DFT results

Crystal, Space group, System, Theory, Remark, Result
ZrVCl6, P-31c, -, r2SCAN+U+rVV10, -, computed direct band gap 1.88 eV
Ca2V2O7, C2/m, "Cl on O's site, site 2c at 0 0 0.5", HSE, further charges may be stable, (1+/0) defect level above the top of the valence band 3.43 eV; (1+/0) defect level below the bottom of the conduction band 1.35 eV
TiW, "Fd-3m, #227", -, r2SCAN+SOC, -, Ti orbital moment for magnetization along the a axis -0.050 μ_B; W orbital moment for magnetization along the a axis -0.013 μ_B
Sr3Ce2PaN6, "C2/m, #12", -, r²SCAN, -, Ce 5d electron count per atom (filled states) 1.6; mean energy of the filled cerium 5d states measured from the Fermi level -3.01 eV; Ce 4f electron count per atom (filled states) 1.0; mean energy of the filled cerium 4f states measured from the Fermi level -1.20 eV; Pa 6d electron count per atom (filled states) 1.9; mean energy of the filled protactinium 6d states measured from the Fermi level -3.34 eV
SiAs4Se8, "F-43m, #216", -, r2SCAN+rVV10, -, closest Si–Se contact distance 2.28 angstrom; closest As–Se contact distance 2.56 angstrom
Ni5O6, "C2/m, #12", -, r2SCAN+U and HSE06, -, highest longitudinal-optic (LO) polar mode frequency 642 1/cm
SrAl2Se4, "Cccm, #66", -, r2SCAN and r2SCAN+rVV10, -, optical dielectric constant 4.98; ε_ionic 3.63; index of refraction 2.23; birefringence Δn 0.152; reflectivity below the band gap 0.145; electronic contribution to the polarizability 25.3 Å³ per formula unit
YCu4In8, "I4/mmm, #139", -, r²SCAN, -, mean imaginary part of the interband dielectric function from 800 to 2500 nm 68